Calculated properties

Crystal & Symmetry & Functional & Remark & Result \\
\hline
BaAu2GeSe3S & P1, triclinic & r2SCAN+rVV10 shifted to the HSE06 gap & - & refractive index at 589 nm (at 43° from c) 2.83; refractive index at 589 nm (nearly perpendicular to the bc plane) 3.06; refractive index at 589 nm (at 32° from b) 3.14 \\
indium(III) selenide & P-3m1, trigonal & r2SCAN+rVV10 shifted to the HSE06 gap & - & refractive index at 589 nm (across c) 3.32; refractive index at 589 nm (along c) 3.43 \\
CdTaSbO6 & P-31c, trigonal & r2SCAN shifted to the HSE06 gap & - & refractive index at 589 nm (across c) 2.09; refractive index at 589 nm (along c) 1.95 \\
LiTlZnF4 & P21/m, monoclinic & r2SCAN shifted to the HSE06 gap & - & refractive index at 589 nm (at 30° from a) 1.68; refractive index at 589 nm (along b) 1.70; refractive index at 589 nm (at 41° from c) 1.71 \\
BaCdOS & P63mc, hexagonal & r2SCAN shifted to the HSE06 gap & - & refractive index at 589 nm (across c) 2.25; refractive index at 589 nm (along c) 2.09 \\
OsBr2F2 & Cmmm, orthorhombic & r2SCAN+rVV10 shifted to the HSE06 gap & - & refractive index at 589 nm (along a) 2.06; refractive index at 589 nm (along b) 2.36; refractive index at 589 nm (along c) 2.70 \\
chromium tantalate & I41md, tetragonal & r2SCAN+U shifted to the HSE06 gap & - & refractive index at 589 nm (across c) 2.22; refractive index at 589 nm (along c) 2.33 \\
Ba3Rh2RuO9 & R3m, rhombohedral & r2SCAN shifted to the HSE06 gap & - & refractive index at 589 nm (across c) 3.14; refractive index at 589 nm (along c) 2.82 \\
diopside-type CaMgGe2O6 & - & r2SCAN shifted to the HSE06 gap & - & refractive index at 589 nm (at 14° from a) 1.75; refractive index at 589 nm (along b) 1.77; refractive index at 589 nm (at 24° from c) 1.78 \\
Bi3AlSb2O11 & Pc, monoclinic & r2SCAN shifted to the HSE06 gap + SOC & - & refractive index at 589 nm (at 27° from c) 2.30; refractive index at 589 nm (along b) 2.31; refractive index at 589 nm (at 18° from a) 2.31 \\
FrCuCoS2 & I-4m2 & r2SCAN shifted to the HSE06 gap & - & refractive index at 589 nm (across c) 2.80; refractive index at 589 nm (along c) 2.26 \\
Nb3TeI3Cl4 & P3m1, trigonal & r2SCAN+rVV10 shifted to the HSE06 gap & - & refractive index at 589 nm (across c) 3.06; refractive index at 589 nm (along c) 2.84 \\
Na2AgPbF8 & Cmmm, orthorhombic & r2SCAN shifted to the HSE06 gap & - & refractive index at 589 nm (along a) 1.70; refractive index at 589 nm (along b) 1.48; refractive index at 589 nm (along c) 1.56 \\
Tl2CaNb2O7 & C2/m, monoclinic & r2SCAN+rVV10 shifted to the HSE06 gap & - & refractive index at 589 nm (at 37° from a) 2.33; refractive index at 589 nm (along b) 2.39; refractive index at 589 nm (at 26° from c) 2.50 \\
BaCrSe2F & P21/m & r2SCAN shifted to the HSE06 gap & - & refractive index at 589 nm (perpendicular to the bc plane) 2.38; refractive index at 589 nm (along c) 3.01; refractive index at 589 nm (along b) 3.42 \\
Ba2N2Te & C2/m, monoclinic & r2SCAN+rVV10 shifted to the HSE06 gap & - & refractive index at 589 nm (along b) 2.69; refractive index at 589 nm (nearly perpendicular to the bc plane) 2.68; refractive index at 589 nm (at 4° from c) 2.61 \\
Sr3SbAs2 & P-62m, hexagonal & r2SCAN+rVV10 shifted to the HSE06 gap & - & refractive index at 589 nm (across c) 2.84; refractive index at 589 nm (along c) 3.93 \\
CuIn3P2Te2 & P-4m2, tetragonal & r2SCAN+rVV10 shifted to the HSE06 gap & - & refractive index at 589 nm (across c) 3.45; refractive index at 589 nm (along c) 3.73 \\
AgZnAsS3 & Cc, monoclinic & r2SCAN shifted to the HSE06 gap & - & refractive index at 589 nm (at 48° from a) 2.73; refractive index at 589 nm (along b) 2.92; refractive index at 589 nm (at 23° from c) 2.99 \\
LiAlGeS4 & I-4, tetragonal & r2SCAN shifted to the HSE06 gap & - & refractive index at 589 nm (across c) 2.24; refractive index at 589 nm (along c) 2.27 \\
USb2O6 & C2/m, monoclinic & r2SCAN+rVV10 shifted to the HSE06 gap & - & refractive index at 589 nm (at 23° from c) 2.21; refractive index at 589 nm (at 37° from a) 2.30; refractive index at 589 nm (along b) 2.36 \\
LiNiIrF6 & P42nm, tetragonal & r2SCAN+U shifted to the HSE06 gap & - & refractive index at 589 nm (across c) 1.64; refractive index at 589 nm (along c) 1.68 \\
Ca2PdCl8 & C2/m, monoclinic & r2SCAN+rVV10 shifted to the HSE06 gap & - & refractive index at 589 nm (at 23° from a) 2.24; refractive index at 589 nm (along b) 2.46; refractive index at 589 nm (at 26° from c) 2.87 \\
SrPbHf2O6 & Imm2 & r2SCAN shifted to the HSE06 gap + SOC & - & refractive index at 589 nm (along a) 2.25; refractive index at 589 nm (along b) 2.26; refractive index at 589 nm (along c) 2.26 \\
NiTeF6 & R-3, rhombohedral & r2SCAN+U shifted to the HSE06 gap & - & refractive index at 589 nm (across c) 1.75; refractive index at 589 nm (along c) 1.76 \\
Ti2Co4GaAl & P4/mmm, tetragonal & DFT (r2SCAN) & doubtful: two programs disagree under PBEsol & refractive index at 589 nm 4.966; extinction coefficient at 589 nm 2.443; extinction coefficient at 193 nm 2.068 \\
C16H24Cl4N2Pd & C2, monoclinic & r2SCAN+rVV10 shifted to the HSE06 gap & - & refractive index at 589 nm (at 28° from c) 1.67; refractive index at 589 nm (along b) 1.76; refractive index at 589 nm (at 22° from a) 1.79 \\
FrNa2NbO4 & I-42m, tetragonal & r2SCAN shifted to the HSE06 gap & - & refractive index at 589 nm (across c) 1.78; refractive index at 589 nm (along c) 1.80 \\
DyFeTeO6 & P-31c, trigonal & r2SCAN+U shifted to the HSE06 gap & - & refractive index at 589 nm (across c) 2.02; refractive index at 589 nm (along c) 1.93 \\
PbCuScS3 & Cmcm, orthorhombic & r2SCAN shifted to the HSE06 gap & - & refractive index at 589 nm (along a) 3.39; refractive index at 589 nm (along b) 3.27; refractive index at 589 nm (along c) 3.37 \\
BaAg2SnSe2S2 & C2 & r2SCAN+rVV10 shifted to the HSE06 gap & - & refractive index at 589 nm (along b) 2.64; refractive index at 589 nm (at 16° from a) 2.87; refractive index at 589 nm (at 27° from c) 2.92 \\
β-thulium disilicate & - & r2SCAN shifted to the HSE06 gap & - & refractive index at 589 nm (at 3° from c) 1.69; refractive index at 589 nm (along b) 1.73; refractive index at 589 nm (nearly perpendicular to the bc plane) 1.74 \\